triclinic InGaS2 [P-1] by r2SCAN -> atomic volume 23.8 Å^3/atom
PbZnF6 [R-3] by r2SCAN -> density ρ 5.81 g/cm3, decomposition energy (negative if stable) -32 meV/atom, cohesive energy Ec 3.49 eV atom⁻¹
CsAcTe2 [R-3m] by PBE -> atomic volume 46.9 Å^3/atom
CsTlSe [P3m1] by r²SCAN, static, by perturbation theory -> static powder d_eff 16.42 pm/V, max. static d_eff (all polarizations parallel) 22.33 pm/V
rhombohedral Li2IrReO6 [R3], neutral antisite Ir on the Li sublattice (site 1 of 2), relative to the pure elements, supercell of 40 atoms by PBEsol (remark: doubtful) -> defect formation enthalpy ΔHf 5.14 eV
orthorhombic Rb2PtP2 [Cmcm] by HSE06 -> calculated band gap Eg 1.44 eV
tetragonal BeAl2Te4 [I-4] by HSEsol -> E_f -0.54 eV atom⁻¹
tetragonal Mg2Cd2SeS3 [P-4m2] by the RPA on the volume (on PBEsol's orbitals) -> V_RPA 24.44 Å^3/atom